orthorhombic La<sub>2</sub>CoO<sub>4</sub> in No. 64 by Meep, on r²SCAN+U with the gap of HSE06 => wire-grid extinction ratio at 365 nm 0.2 dB, wire-grid transmittance at 365 nm 96 %
BiFeO<sub>4</sub> in No. 109 by Meep, on r²SCAN+U with the gap of HSE06 => wire-grid extinction ratio at 365 nm 8.4 dB, wire-grid transmittance at 365 nm 81 %